Crystal & Symmetry & Theory & Result \\
\hline
CsRbHg$_4$As$_2$ & No. 25 & PBEsol & cell volume 256.0 Å³; number of formula units Z 1 \\
Rb$_2$SeI$_6$ & No. 225 & r2SCAN & cell volume 1524 Å³; number of formula units Z 4; volume per atom 42.33 Å³ \\
CuPdF$_4$ & No. 7 & r2SCAN & cell volume (12 atoms) 151.3 Å³ \\
Ca$_2$Mg$_2$SiGe & No. 26 & r2SCAN & cell volume 275.3 Å³; number of atoms in the cell 12 \\
GdRhF6 & R-3 & r2SCAN & cell volume (hexagonal axes, Z = 3) 357.8 Å³ \\
LiTi2N3 & Cmcm & r2SCAN+rVV10 & cell volume (Z = 4) 264.7 Å³ \\
SnBiSe$_3$ & No. 148 & HSE06+D3 & cell volume (hexagonal axes, 30 atoms) 896.2 Å³ \\
SnSiO$_4$ & No. 65 & PBEsol & cell volume 119.2 Å³; number of formula units Z 2; volume per atom 9.934 Å³ \\